Formula, Space group, Functional, Magnetization M [μB/atom]
tetragonal potassium zinc iron oxide (K2ZnFeO4), I-4, DFT-r2SCAN, 0.00
Zr2NiPt5, P4/mmm, DFT-r2SCAN, 0.00
orthorhombic HKSSi, Pnma, r2SCAN+rVV10, 0.00
hexagonal Pd2Pt3Ga intermetallic, P6_3/mcm, DFT-r2SCAN, 0.00